r2SCAN+rVV10 gives Rb2CaSiS4 (I-42m) a total magnetic moment per atom of 0.00 Bohr magnetons per atom.
an independent-particle absorption spectrum (r2SCAN, shifted to HSE06's gap) gives Sn3SeS2 (P21/c) (gap: HSE06, wavelength: 1550, thickness: 500) a calculated absorption onset offset E$_{onset}$ − E$_g$ of 0.34 eV, a refractive index n (λ = 1550 nm) of 3.50 and an optical birefringence at 1550 nm of 0.135.
HSE06 predicts that KCrF3 (P3121) has a HSE06 band gap of 3.25 eV.
r2SCAN predicts that Na6MgCH4I8 (F-43m) has a r2SCAN-calculated ε$_{inf}$ of 3.14.
r2SCAN predicts that orthorhombic Sc$_2$Si$_3$ (Pmma, orthorhombic) (treated as non-magnetic) has a calculated energy band gap of 0.00 eV.
PBE predicts that La2GeI2 (P-3m1) has a total magnetic moment per atom of 0.00 Bohr magnetons per atom.
PBE+U predicts that Pb2Zn2Se3Te (Pm) has a calculated energy band gap of 0.77 eV.
PBEsol predicts that Ti2C (R-3m) has an electron-phonon resistivity at 300 K of 24.2 uOhm cm.
HSE06 predicts that CsTaO2F2 (P4/mmm) has a calculated direct band gap of 4.44 eV and a ρ$_{calc}$ of 6.17 g/cm3.
PET-MAD-S 1.6+D3(BJ) (machine-learned potential) predicts that AlBNP (P3m1) (remark: without LO-TO splitting) has a highest phonon wavenumber at q = 0 (without LO–TO splitting) of 810 1/cm.
PBEsol, harmonic gives hexagonal LaBiF$_6$ (P$\bar{6}$m2, hexagonal) a lowest zone-centre optic phonon wavenumber calculated with PBEsol (negative when imaginary) of -45 1/cm, an ω$_{max}$(Γ) (PBEsol, no NAC) of 450 1/cm, a lowest phonon frequency at cell-doubling q-points (PBEsol, negative if imaginary) of -77 1/cm, a most negative imaginary-mode wavenumber calculated with the PBEsol functional (0 if none) of -110 1/cm and a highest phonon frequency calculated with PBEsol of 459 1/cm.
r2SCAN+D3(BJ) predicts that a 2D sheet of BiSbSTe$_2$ (bilayer, parallel stacking, Te over Te) has an interlayer binding energy of the bilayer of 0.319 J/m².
r2SCAN+rVV10 predicts that monoclinic cadmium tellurate (CdTeO$_4$) (P2$_1$/c, monoclinic) has a ρ$_{calc}$ of 6.78 g/cm3 and a cohesive energy (E$_{coh}$) of 3.78 eV per atom.
PET-OMat-S (machine-learned potential) predicts that tetragonal ZrHfCN (P4/mmm, tetragonal) has a lowest optical phonon frequency at Γ (imaginary shown as negative) of 182.1 1/cm.
PBEsol gives Li8SeO3 (Pm-3m) a CBM effective mass of 0.56 m0.
PBEsol gives TaWVRu (F-43m) a second-order elastic constant C$_{44}$ of 88.52 GPa, a ħω_p (directional average) of 3.296 eV, a bulk resistivity × MFP, directional mean of 20.77 10⁻¹⁶ Ω m², a Poisson's ratio from the Hill-averaged bulk and shear moduli of 0.324, a speed of sound (longitudinal, polycrystalline) of 5.376 km/s and a polycrystalline transverse sound velocity of 2.746 km/s.